First-principles data

linear response in r2SCAN gives Be<sub>6</sub>Cu<sub>7</sub> (I4/mmm) an electron-phonon coupling strength of 0.31.